DFT results

## cubic Zr3Zn3N in #227, Zn_Zr–Zr_Zn double antisite, charge: 0
r²SCAN results
energy to exchange two nearby atoms: 3.26 eV

## SrCa2In4O9 in R32
GGA-PBEsol results
volume: 14.0 Å³ per atom

## Cmcm Y3Ge4(001) on Fm-3m GeTe(100)
r²SCAN+rVV10 with HSE06 band edges results
remark: this method failed a lab check: a barrier's change between two metals on one substrate
electron barrier: 0.26 eV
hole barrier: 0.02 eV

## tetragonal Rh2CrAl in #123
r²SCAN results
states at the Fermi level per eV per atom of its element (Rh 4d): 0.60
states at the Fermi level per eV per atom of its element (Cr 3d): 0.71
states at the Fermi level per eV per atom of its element (Al 3p): 0.050

## tetragonal Hf2IrIn in #123
r²SCAN results
states at the Fermi level: 0.58 per eV per atom

## orthorhombic VP3 in #44
r²SCAN results
sunlight absorbed by an opaque piece: 50 %
daylight through a 10 nm film: 19 %
width of hyperbolic range: 0.00 eV
mean interband ε2 from 800 to 2500 nm: 15

## CdI2-type TiCl2 in P-3m1
r²SCAN+U+rVV10 results
vibrational free energy (50 K): 35 meV/atom
vibrational free energy (100 K): 32 meV/atom
vibrational free energy (200 K): 16 meV/atom
vibrational free energy (298 K): -11 meV/atom
vibrational free energy (600 K): -136 meV/atom
vibrational free energy (1000 K): -360 meV/atom

## MgCoZn11 in C2/m
r²SCAN results
shear modulus: 29.4 GPa
Young's modulus: 79.6 GPa
Poisson ratio: 0.35
density: 7.08 g/cm³
hydrostatic bulk modulus: 90.3 GPa
universal anisotropy index: 1.7

## cubic Na6VBr6Cl2 in #225
r²SCAN+U+rVV10 shifted to the HSE06 gap results
onset of direct absorption at 10 per μm: 6.24 eV
direct absorption at 589 nm: 0.00 per μm
efficiency of an ideal solar cell 0.5 μm thick by direct absorption: 0.0 %

## trigonal KSr2Nb3O9 in #164, Ba_Sr, 1/4 substitution
PBEsol+DMFT results
largest lasting moment of a d shell in the paramagnet: 0.150 μB
largest instantaneous moment of a d shell: 1.447 μB

## CdS in I4/m
r²SCAN+rVV10 results
electron density of states mass: 0.21 m_e
effective density of conduction states at 300 K: 2.5e+18 per cm³
distance to the next conduction band: 2.18 eV
hole mass: 0.83 m_e
hole density of states mass: 1.3 m_e
effective density of valence states at 300 K: 3.6e+19 per cm³
measured: CdS (wurtzite, P63mc): hole mass = 0.8 m_e

## cubic Sr3MgP in #221
r²SCAN+rVV10 results
mean Bader charge (Sr): 1.31 e
mean Bader charge (Mg): -1.71 e
mean Bader charge (P): -2.21 e

## tetragonal BaSr2Zn in #99
PET-OMAD-S (machine-learned potential) results
volume: 41.3 Å³ per atom

## CaO2H2(0001)/c-BN(110) interface
r²SCAN+rVV10 results
work of separation: 0.340 J/m²
shortest distance across: 1.94 Å
interface dipole: -0.612 eV

## Pd(111) on BeO(10−10) (wurtzite structure)
r²SCAN+rVV10 results
remark: this method failed a lab check: a work of adhesion's change between two substrates
work of separation: 0.90 J/m²
work of adhesion (at most twice the metal's surface energy): 0.90 J/m²
contact angle: 122 degrees

## tetragonal BaV2P2 in #139
r²SCAN results
colour CIELAB (L*): 66
colour CIELAB (a*): 5
colour CIELAB (b*): -2
colour CIELAB (C*): 5

## Mn3Fe3Si2 in R3m
r²SCAN results
energy of formation: -0.20 eV per atom

## orthorhombic Fe5Ni3 in #69
r²SCAN results
plasma frequency: 6.07 eV
rms Fermi velocity: 5.09 ×10⁵ m/s
resistivity times mean free path: 9.48 ×10⁻¹⁶ Ω m²
lowest plasma frequency: 6.02 eV
highest plasma frequency: 6.17 eV
resistivity times mean free path along best axis: 9.21 ×10⁻¹⁶ Ω m²

## hexagonal ZnMoN2 in #186
the study of doping limits (r²SCAN, against HSE06's band edges) results
p-type doping limit above the valence-band top: -1.50 eV
n-type doping limit below the conduction-band bottom: 0.56 eV

## tetragonal MgTi2Ni3 in #123
r²SCAN results
shear modulus: 51.8 GPa
Young's modulus: 136 GPa
Poisson ratio: 0.31
density: 5.92 g/cm³
hydrostatic bulk modulus: 120 GPa
universal anisotropy index: 0.32

## orthorhombic ScCo6Zn6 in #71
r²SCAN results
states at the Fermi level per eV per atom of its element (Sc 3d): 0.62
states at the Fermi level per eV per atom of its element (Co 3d): 0.33
states at the Fermi level per eV per atom of its element (Zn 3d): 0.007

## monoclinic Mg2HgSe3 in #9
r²SCAN+rVV10 results
density: 4.99 g/cm³
energy above competing phases: 33 meV/atom
cohesive energy: 3.11 eV/atom

## orthorhombic Sr2CaAs2 in #72
r²SCAN+rVV10 results
bulk modulus: 39 GPa

## rhombohedral Ba2AgAu6Si in #166
r²SCAN results
energy of formation: -0.51 eV per atom